Formula & Space group & Method & Remark & Result \\
\hline
Li₈Sb₂O₉ & P1̄, no. 2 & r2SCAN & - & cell volume V (19 atoms) 179.4 Å³; volume per atom 9.440 Å³ \\
NaInTe₂ & I4/mcm, no. 140 & HSE06 & - & cell volume V (16 atoms) 505.6 Å³; volume per atom 31.60 Å³ \\
Co₅Al₃ & Im3̄m, no. 229 & HSE06 & - & cell volume V (Z = 2) 191.4 Å³ \\
Hf3Cu2Ge3 & Cmcm & r2SCAN & - & cell volume V 521.6 Å³; number of formula units Z 4 \\
BSe & Fmm2, no. 42 & LDA & - & cell volume V 253.4 Å³; number of formula units Z 8 \\
Ba₂TiSi₂O₈ & P4bm, no. 100 & r²SCAN+U & - & cell volume V (26 atoms) 381.7 Å³ \\
SrAg₂S₂ & P3̄m1, no. 164 & optB88-vdW & - & cell volume V 112.0 Å³; number of formula units Z 1 \\
K₂Hg₃Cd₃PoTe₆ & P6̄, no. 174 & r²SCAN+rVV10 & - & cell volume V 507.4 Å³; number of atoms in the cell 15; volume per atom 33.83 Å³ \\
CsGaH4 & F-43m & r2SCAN & - & cell volume V 491.0 Å³; number of formula units Z 4; volume per atom 20.46 Å³ \\
NaCaBi & P4/nmm & r2SCAN & - & cell volume V 184.9 Å³; number of atoms in the cell 6; volume per atom 30.82 Å³ \\
CaBi₃Se₆ & P2₁/m, no. 11 & r²SCAN+rVV10 & - & cell volume V 567.2 Å³; number of atoms in the cell 20 \\
BaEu2ZnO5 & Pnma & HSE06 & - & cell volume V 518.8 Å³; number of atoms in the cell 36 \\
Al₂SiSe & I4̄2d, no. 122 & r2SCAN & - & cell volume V 373.9 Å³; number of atoms in the cell 16 \\
InSb & - & revTPSS & - & cell volume V 280.5 Å³; number of atoms in the cell 8; volume per atom 35.06 Å³ \\
Sr₃SiS & P3m1, no. 156 & PBEsol & - & cell volume V 165.9 Å³; number of formula units Z 1 \\
Cd₈S₃Se₄Te & P4/mmm, no. 123 & PET-OMat-S (machine-learned potential) & - & cell volume V 374.9 Å³; number of atoms in the cell 16 \\
Cd5PbS4Se2 & P3m1 & r2SCAN & - & cell volume V 336.4 Å³; number of formula units Z 1; volume per atom 28.03 Å³ \\
SnPbSi₄Ge₆ & C2, no. 5 & PET-OMat-S (machine-learned potential) & - & cell volume V (24 atoms) 598.0 Å³ \\
YNbSi₄ & Amm2, no. 38 & PET-OMAD-S (machine-learned potential) & - & cell volume V (12 atoms) 201.4 Å³; volume per atom 16.78 Å³ \\
Au₂HfO₅ & P1, no. 1 & r2SCAN & - & cell volume V (Z = 2) 213.1 Å³ \\
CdCo₂O₃ & I4̄m2, no. 119 & PET-OMat-S (machine-learned potential) & not the ground state & cell volume V 164.3 Å³; number of atoms in the cell 12 \\
SrZn2As2 & I4/mmm & PBEsol & - & cell volume V (10 atoms) 210.3 Å³ \\
NaCuO₂ & C2/m, no. 12 & r²SCAN+rVV10 & - & cell volume V 88.96 Å³; number of formula units Z 2 \\
W₃S₃TeSe₂ & Cm, no. 8 & PET-OMAD-S+D3(BJ) (machine-learned potential) & - & cell volume V (Z = 2) 329.0 Å³ \\